PBEsol predicts that TaGa3 in I4/mmm ((001) biaxial strain, ε = -1.2%) has a mean in-plane stress, positive in tension of -4.359 GPa.